{"formula": "CaRuRhSi2", "sg": "I-4m2", "xc": "r²SCAN", "unit cell volume (Z = 2) [Å³]": 167.3, "volume per atom [Å³]": 16.73}
{"formula": "MgZn3Te4", "sg": "P-43m", "xc": "r2SCAN+rVV10", "cell volume [Å³]": 235.4, "number of formula units Z": 1}
{"formula": "alpha-Tb", "xc": "r²SCAN", "volume of the conventional unit cell [Å³]": 65.62, "number of atoms in the cell": 2}
{"formula": "NaBaBi", "sg": "P-62m", "xc": "GGA-PBE", "unit-cell volume (9 atoms) [Å³]": 338.9}
{"formula": "YRu", "sg": "Pm-3m", "xc": "r2SCAN+SOC", "volume of the unit cell (2 atoms) [Å³]": 39.05, "volume per atom [Å³]": 19.52}
{"formula": "K2OsSbO6", "sg": "Imma", "xc": "r²SCAN", "unit cell volume (Z = 4) [Å³]": 569.6, "volume per atom [Å³]": 14.24}
{"formula": "Cs4U3NpS12", "sg": "Im-3m", "xc": "r2SCAN+rVV10", "cell volume [Å³]": 1139, "number of atoms in the cell": 40, "volume per atom [Å³]": 28.48}
{"formula": "Ga2AlN3", "sg": "P31m", "xc": "PET-OMat-S (machine-learned potential)", "cell volume V [Å³]": 136.4, "number of atoms in the cell": 12}